With r²SCAN, we obtain for Al5PdNiCa (Imm2) a 11 component of the elastic stiffness tensor in Voigt notation of 136 GPa, a 12 component of the elastic stiffness tensor in Voigt notation of 63.1 GPa, a 13 component of the elastic stiffness tensor in Voigt notation of 49.0 GPa, a 22 component of the elastic stiffness tensor in Voigt notation of 166 GPa, a 23 component of the elastic stiffness tensor in Voigt notation of 69.5 GPa and a 33 component of the elastic stiffness tensor in Voigt notation of 143 GPa. With r²SCAN+U, we obtain for TiMn3MgO8 (Cm) a 46 component of the elastic stiffness tensor in Voigt notation of 13.4 GPa. Calculations on monoclinic Ga2S3 (Cc) with r²SCAN yield a 11 component of the elastic stiffness tensor in Voigt notation of 59.6 GPa, a 12 component of the elastic stiffness tensor in Voigt notation of 19.4 GPa, a 13 component of the elastic stiffness tensor in Voigt notation of 16.8 GPa, a 22 component of the elastic stiffness tensor in Voigt notation of 64.3 GPa, a 23 component of the elastic stiffness tensor in Voigt notation of 21.9 GPa and a 33 component of the elastic stiffness tensor in Voigt notation of 113 GPa. With r²SCAN, we obtain for SrPt2Ga (R-3m) a 11 component of the elastic stiffness tensor in Voigt notation of 200 GPa, a 12 component of the elastic stiffness tensor in Voigt notation of 76.5 GPa, a 13 component of the elastic stiffness tensor in Voigt notation of 79.6 GPa, a 33 component of the elastic stiffness tensor in Voigt notation of 215 GPa, a 44 component of the elastic stiffness tensor in Voigt notation of 40.6 GPa and a 14 component of the elastic stiffness tensor in Voigt notation of -0.2 GPa. With r²SCAN, we obtain for TmNbO4 (C2/c) a 46 component of the elastic stiffness tensor in Voigt notation of -1.7 GPa. With r²SCAN+rVV10, we obtain for Ba5OS4 (I4) a 16 component of the elastic stiffness tensor in Voigt notation of -9.3 GPa. Calculations on TaKSiS5 (P-1) with r²SCAN yield a 11 component of the elastic stiffness tensor in Voigt notation of 85.7 GPa, a 12 component of the elastic stiffness tensor in Voigt notation of 4.9 GPa, a 13 component of the elastic stiffness tensor in Voigt notation of 11.9 GPa, a 22 component of the elastic stiffness tensor in Voigt notation of 24.6 GPa, a 23 component of the elastic stiffness tensor in Voigt notation of 19.4 GPa and a 33 component of the elastic stiffness tensor in Voigt notation of 48.0 GPa. With r²SCAN, we obtain for AgInGa5 (P4/mmm) a 11 component of the elastic stiffness tensor in Voigt notation of 71.2 GPa, a 12 component of the elastic stiffness tensor in Voigt notation of 50.0 GPa, a 13 component of the elastic stiffness tensor in Voigt notation of 42.4 GPa, a 33 component of the elastic stiffness tensor in Voigt notation of 79.5 GPa, a 44 component of the elastic stiffness tensor in Voigt notation of 3.4 GPa and a 66 component of the elastic stiffness tensor in Voigt notation of 3.9 GPa. Calculations on Zn4Ba3 (Cmcm) with r²SCAN yield a 44 component of the elastic stiffness tensor in Voigt notation of 2.1 GPa, a 55 component of the elastic stiffness tensor in Voigt notation of 18.5 GPa and a 66 component of the elastic stiffness tensor in Voigt notation of 4.7 GPa. With r²SCAN, we obtain for Ga2PdRu (P4/mmm) a 11 component of the elastic stiffness tensor in Voigt notation of 300 GPa, a 12 component of the elastic stiffness tensor in Voigt notation of 129 GPa, a 13 component of the elastic stiffness tensor in Voigt notation of 155 GPa, a 33 component of the elastic stiffness tensor in Voigt notation of 276 GPa, a 44 component of the elastic stiffness tensor in Voigt notation of 80.1 GPa and a 66 component of the elastic stiffness tensor in Voigt notation of 63.3 GPa. Calculations on sodium stannate trihydrate (Na2Sn(OH)6) (R-3) with r²SCAN+rVV10 yield a 11 component of the elastic stiffness tensor in Voigt notation of 84.2 GPa, a 12 component of the elastic stiffness tensor in Voigt notation of 26.9 GPa, a 13 component of the elastic stiffness tensor in Voigt notation of 11.6 GPa, a 33 component of the elastic stiffness tensor in Voigt notation of 68.6 GPa, a 44 component of the elastic stiffness tensor in Voigt notation of 17.4 GPa and a 14 component of the elastic stiffness tensor in Voigt notation of 0.1 GPa. Calculations on RhCu3O6 (R3) with r²SCAN yield a 11 component of the elastic stiffness tensor in Voigt notation of 332 GPa, a 12 component of the elastic stiffness tensor in Voigt notation of 163 GPa, a 13 component of the elastic stiffness tensor in Voigt notation of 154 GPa, a 33 component of the elastic stiffness tensor in Voigt notation of 290 GPa, a 44 component of the elastic stiffness tensor in Voigt notation of 94.3 GPa and a 14 component of the elastic stiffness tensor in Voigt notation of -1.5 GPa. Calculations on VWSi4 (C2/m) with r²SCAN yield a 11 component of the elastic stiffness tensor in Voigt notation of 515 GPa, a 12 component of the elastic stiffness tensor in Voigt notation of 106 GPa, a 13 component of the elastic stiffness tensor in Voigt notation of 64.5 GPa, a 22 component of the elastic stiffness tensor in Voigt notation of 337 GPa, a 23 component of the elastic stiffness tensor in Voigt notation of 157 GPa and a 33 component of the elastic stiffness tensor in Voigt notation of 389 GPa. Calculations on Al4Cu3Pd (P4/mmm) with r²SCAN yield a 11 component of the elastic stiffness tensor in Voigt notation of 173 GPa, a 12 component of the elastic stiffness tensor in Voigt notation of 119 GPa, a 13 component of the elastic stiffness tensor in Voigt notation of 130 GPa, a 33 component of the elastic stiffness tensor in Voigt notation of 196 GPa, a 44 component of the elastic stiffness tensor in Voigt notation of 109 GPa and a 66 component of the elastic stiffness tensor in Voigt notation of 62.5 GPa. Calculations on GaTaTiN (P-6m2) with r²SCAN yield a 11 component of the elastic stiffness tensor in Voigt notation of 313 GPa, a 12 component of the elastic stiffness tensor in Voigt notation of 128 GPa, a 13 component of the elastic stiffness tensor in Voigt notation of 141 GPa, a 33 component of the elastic stiffness tensor in Voigt notation of 330 GPa and a 44 component of the elastic stiffness tensor in Voigt notation of 136 GPa. With r²SCAN+rVV10, we obtain for PdCoTe4 (P2/m) a 44 component of the elastic stiffness tensor in Voigt notation of 37.0 GPa, a 55 component of the elastic stiffness tensor in Voigt notation of 21.5 GPa, a 66 component of the elastic stiffness tensor in Voigt notation of 23.6 GPa, a 15 component of the elastic stiffness tensor in Voigt notation of 1.2 GPa, a 25 component of the elastic stiffness tensor in Voigt notation of -10.0 GPa and a 35 component of the elastic stiffness tensor in Voigt notation of 13.9 GPa.